First-principles data

Task: estimate the DFT-r2SCAN result for orthorhombic TaFeSi2 (space group Immm, no. 71).
Answer: volume of the conventional unit cell 620.6 Å³ and number of formula units Z 12

Task: estimate the DFT-r2SCAN result for rhombohedral CaLa3Pt8 (space group R3m, no. 160).
Answer: volume of the conventional unit cell (hexagonal axes) 707.0 Å³ and number of atoms in the cell 36